According to G0W0 from r²SCAN (with r²SCAN's spin-orbit coupling added), BaBi₂O₄ [C2/m] has a calculated G0W0+SOC direct band gap of 4.40 eV and a calculated G₀W₀+SOC gap difference Eg(direct) − Eg(fundamental) of 0.08 eV.

According to r2SCAN, SrCaNi2P2 [P-3m1] has a wavelength of the reflectance dip of 590 nm and a dip reflectance of 46 %.

According to r²SCAN+rVV10, Rb₃CeHo₂S₆ [C2/m] has a V/N of 27.6 Å³ per atom.

According to r2SCAN, SrCu4Al4 [I4/m] has an ε1 at 633 nm of -2.7 and an optical dielectric constant (imaginary part, 633 nm) of 29.

At the r2SCAN level, CaTi₄O₉ [P4/n] (at a temperature of 600 K) shows a cutoff frequency for 50% of the phonon heat transport of 74 cm-1 and a cutoff frequency for 90% of the phonon heat transport of 547 cm-1.

At the r²SCAN+U level, Sr3FeO4F [I4/mcm] shows an E_form of -2.93 eV/atom.

At the r2SCAN level, ScAlGe [Cmcm] (remark: metallic, and in good metals electrons carry most of the heat) shows an electronic thermal conductivity from the Wiedemann–Franz law at 300 K of 35 W/(m·K), a Pugh's ratio B/G of 1.54, a longitudinal speed of sound of 6.34 km s⁻¹, a shear wave velocity of 3.74 km s⁻¹, an average elastic wave velocity vm of 4.14 km s⁻¹, a ΘD of 472 K and a κ_min of 1.1 W/(m·K).

At the HSE06 level, W(Ta) in strontium gallium tantalate (Sr₂GaTaO₆) [I4/m] shows a transition level ε(+1/0) measured from the VBM of 3.72 eV, a transition level ε(+1/0) measured down from the CBM of 1.94 eV, a transition level ε(0/-1) measured from the VBM of 4.25 eV and a transition level ε(0/-1) measured down from the CBM of 1.41 eV.

According to PBEsol, LaNiPdAs₂ [F222] has a calculated bandgap energy of 0.00 eV.

According to r2SCAN, LaPdP [P6₃/mmc] has a La RMS displacement per axis at 298 K of 0.082 Å, a Pd RMS displacement per axis at 298 K of 0.090 Å and a P RMS displacement per axis at 298 K of 0.090 Å.

According to r2SCAN, Li₄Be₃(PO₄)₃I [P4̄3n] has a shear modulus μ of 46.4 GPa, a Young's modulus E of 115 GPa, a lateral contraction ratio ν of 0.24, a density of 2.86 g/cm3, a bulk modulus of elasticity of 74.3 GPa and a universal anisotropy index A^U of 0.16.

According to r2SCAN, B19 MoPt (at a temperature of 600 K) has a cutoff frequency for 50% of the phonon heat transport of 112 cm-1 and a cutoff frequency for 90% of the phonon heat transport of 184 cm-1.

According to r²SCAN with HSE06 band edges, a ZrIr₃/4H-SiC(0001) stack (remark: this method failed its lab check) has an n-type barrier height of 1.15 eV and a p-type barrier height of 1.98 eV.

According to r²SCAN+rVV10, Cu₂GaSnTe₄ [I4̄2m] has an ε″ (interband, 0.5 eV) of 0.13, an ε″ (interband, 0.75 eV) of 1.7, an ε″ (interband, 1 eV) of 5.5, an ε″ (interband, 1.25 eV) of 11, an ε″ (interband, 1.5 eV) of 4.7 and an ε″ (interband, 2 eV) of 8.2.

According to r2SCAN, Rb₂PtO₂ [I4/mmm] has an average spin moment per Pt atom including induced moments of 2 Bohr magnetons.

At the r2SCAN level, YFe4B [P6/mmm] shows an average Bader volume of Y of 14.3 Å3, an average Bader volume of Fe of 13.6 Å3 and an average Bader volume of B of 9.9 Å3.

According to r2SCAN, Eu₂Mg₃H₁₀ [C2/m] has a shear modulus μ of 27.7 GPa, a Young's modulus E of 69.3 GPa, a lateral contraction ratio ν of 0.25, a density of 3.89 g/cm3, a bulk modulus of elasticity of 46.2 GPa and a universal anisotropy index A^U of 0.32.

According to r2SCAN, Y2Fe6Co6P7 [P-6] has a shear modulus μ of 110 GPa, a Young's modulus E of 271 GPa, a lateral contraction ratio ν of 0.23, a density of 7.14 g/cm3, a bulk modulus of elasticity of 167 GPa and a universal anisotropy index A^U of 0.11.

At the r²SCAN+rVV10 level, TlAgThCl₆ [P3̄1c] shows a formation energy relative to the convex hull of 72 meV atom⁻¹, a crystal binding energy relative to isolated atoms of 4.00 eV/atom, a density of 4.39 g/cm3 and a ΔHf (incl. SOC) of -1.787 eV/atom.

At the r2SCAN level, a single sulfur impurity atom in CoNi₃Si₄ [P2₁/m] (remark: it replaces Si) shows an enthalpy of solution at saturation of 1.42 eV and a misfit volume ΔV of 1.6 Å³ per solute atom.

According to SevenNet-l3i5 (machine-learned potential), LuCuO₂ [P6₃/mmc] (-1% (101̄0) biaxial strain) has a V/N of 14.4 Å³ per atom.

According to r2SCAN, Sc3Ni2IrSn3 [P-62m] has an ε″ (interband, 0.5 eV) of 7.3, an ε″ (interband, 0.75 eV) of 6.6, an ε″ (interband, 1 eV) of 17, an ε″ (interband, 1.25 eV) of 18, an ε″ (interband, 1.5 eV) of 19 and an ε″ (interband, 2 eV) of 24.

According to r2SCAN, Sc8ZnGa2 [C2/m] has an average QTAIM charge of Sc of 1.08 e, an average QTAIM charge of Zn of -2.92 e and an average QTAIM charge of Ga of -2.73 e.

At the r²SCAN+U level, Mg2Mo3O8 [P63mc] shows an energy offset between the first and second valence bands of 0.00 eV.